Computed values

1. Tc3N [P63/mmc]: DFT-r2SCAN cell volume V 95.28 Å³, number of formula units Z 2
2. CaC2-type lanthanum dicarbide: WC cell volume V (6 atoms) 98.64 Å³
3. Cs$_3$SnPb$_2$Br$_9$ (cesium tin lead bromide) [P$\bar{3}$m1, No. 164]: DFT-PBE cell volume V (Z = 1) 637.1 Å³, volume per atom 42.47 Å³
4. LaCoPoO$_6$ [P312, No. 149]: PET-MAD-S 1.6 (machine-learned potential) cell volume V (9 atoms) 122.5 Å³